Calculated properties

With DFT (r2SCAN), we obtain for rhombohedral KScSeS (R3m) an average phonon frequency of the K atoms of 129 cm-1, an average phonon frequency of the Sc atoms of 196 cm-1, an average phonon frequency of the Se atoms of 139 cm-1 and an average phonon frequency of the S atoms of 219 cm-1.